{"formula": "tetragonal Sc2O", "sg": "P4_2/mnm, #136", "xc": "r²SCAN", "mass per unit volume [g/cc]": 3.82, "decomposition energy ΔEd (compound minus competing phases) [meV per atom]": 58, "cohesive energy of the solid [eV atom⁻¹]": 5.72, "N(EF) [per eV per atom]": 0.71}